Simulation summary

Y2MnO5 in C2/m / r²SCAN, from the elastic constants / polycrystalline longitudinal sound velocity 6.88 km s⁻¹ / transverse elastic wave velocity v_t of the polycrystalline material 3.60 km s⁻¹ / θ_D from the elastic constants C_ij 506 K
SrCa2Y6O12 in P-6 / r²SCAN, from the elastic constants / polycrystalline longitudinal sound velocity 6.49 km s⁻¹ / transverse elastic wave velocity v_t of the polycrystalline material 3.65 km s⁻¹ / θ_D from the elastic constants C_ij 498 K